CePrGeBr2 (P3m1, no. 156) | r2SCAN+rVV10 | average Bader volume per Ce atom 22.7 Å3 | average Bader volume per Pr atom 22.3 Å3 | average Bader volume per Ge atom 35.8 Å3 | average Bader volume per Br atom 39.4 Å3
Ag2AlAsS4 (P1) | DFT (r2SCAN) | average Bader volume per Ag atom 23.0 Å3 | average Bader volume per Al atom 5.4 Å3 | average Bader volume per As atom 19.4 Å3 | average Bader volume per S atom 27.6 Å3